* zirconium nickel silicide (ZrNi₂Si₂) (space group Fmmm): PET-OMat-S (machine-learned potential) cell volume V (20 atoms) 275.3 Å³